1. tetragonal La4ZnCdAs8 in I-42m, No. 121: r²SCAN calculated band gap Eg 0.00 eV
2. Mg2PbS3 in P-3m1: MN15-L calculated band gap Eg 1.59 eV
3. orthorhombic perfluoroammonium tetrafluoroborate ((NF4)(BF4)) in Pbcm, No. 57: GW (G0W0@r²SCAN) calculated band gap Eg 10.84 eV
4. monoclinic CrSb(PO4)2 in P21/m, No. 11: HSE calculated band gap Eg 4.09 eV
5. orthorhombic Ga4AlP3As2 in F222, No. 22: M06-2X calculated band gap Eg 4.11 eV
6. orthorhombic CuB3SeS3 in Immm, No. 71: HSE calculated band gap Eg 1.79 eV
7. cubic krypton (Kr) in Fm-3m, No. 225, under 2 GPa: HSE06+D3 calculated band gap Eg 8.85 eV; vs measured: Kr (solid, Fm-3m) at ambient pressure: band gap 11.6 eV (single crystal)
8. Ba5Si2N6 in C2/m: HSE calculated band gap Eg 1.96 eV
9. scheelite-type potassium tetraoxorhenate(VII): DD-RSH-CAM with spin-orbit coupling calculated band gap Eg 7.95 eV
10. hexagonal Hf2AgZn6 in P6/mmm, No. 191: r²SCAN calculated band gap Eg 0.00 eV
11. cubic ScPt7 in Fm-3m, No. 225: r²SCAN calculated band gap Eg 0.00 eV
12. orthorhombic thallium(III) oxychloride (TlOCl) in Pmmn, No. 59: HSE calculated band gap Eg 1.86 eV
13. rhombohedral ScInMnMoO6 in R3, No. 146: PBEsol+DMFT calculated band gap Eg 0.46 eV
14. tetragonal Sr2Cu2CdO2S2 in I4/mmm, No. 139: AM05 calculated band gap Eg 0.00 eV
15. hexagonal BaPd3Ag2 in P6/mmm, No. 191: r²SCAN calculated band gap Eg 0.00 eV
16. K2NiF4-type Rb2MgF4 in I4/mmm, No. 139, ε_[100] = +1%, uniaxial: GGA-PBEsol calculated band gap Eg 6.39 eV
17. tetragonal CaMg2AsN in P4/mmm, No. 123: HSE calculated band gap Eg 0.62 eV
18. rhombohedral Nb3TaTiMo2 in R3m, No. 160, (1+1) SL: GGA-PBEsol calculated band gap Eg 0.00 eV
19. trigonal HfSnS4 in P-3m1, No. 164: HSE06+D3 calculated band gap Eg 1.66 eV
20. KCuMoCl6 in C2/c: HSE calculated band gap Eg 1.62 eV
21. monoclinic Sr5Sn2 in C2/c, No. 15, (001) face, 4.2 Å thick film: HSE calculated band gap Eg 0.45 eV
22. rhombohedral CsSmSe2 in R-3m, No. 166: r²SCAN+rVV10 (remark: 4f levels left out) calculated band gap Eg 2.07 eV
23. monoclinic Rb3YU2S6 in C2/m, No. 12: HSE calculated band gap Eg 0.72 eV
24. rhombohedral Be5SSe4 in R3m, No. 160: HSE calculated band gap Eg 3.45 eV
25. monoclinic PdTeSe4 in C2/m, No. 12: HSE calculated band gap Eg 0.00 eV
26. monoclinic Au2CdSiS3Se in Cm, No. 8: evGW0@r²SCAN calculated band gap Eg 1.79 eV
27. orthorhombic SrSnTe3 in Pnma, No. 62: HSE calculated band gap Eg 0.00 eV
28. trigonal In3Ag2Co2Sb3 in P3m1, No. 156, ε_[1-100] = -2.4%, uniaxial: rev-vdW-DF2 calculated band gap Eg 0.00 eV
29. KTlCa2Br6 in R3, on the lattice of KTlPb2Br6: HSE calculated band gap Eg 5.24 eV
30. Sc2Ni4Ga3 in Cmce: r²SCAN calculated band gap Eg 0.00 eV
31. hexagonal HfTaAlC in P-6m2, No. 187: r²SCAN calculated band gap Eg 0.00 eV
32. hexagonal tricesium arsenide (Cs3As) in P63cm, No. 185, geometry: r2SCAN-rVV10: HSE calculated band gap Eg 0.67 eV